DFT results

crystal & space group & system & functional & Δμ_tot of the cell upon incorporation of a single He atom [μB] \\
\hline
Ga₄CuRh₂ & R3m, rhombohedral & interstitial helium & r²SCAN & 0.00 \\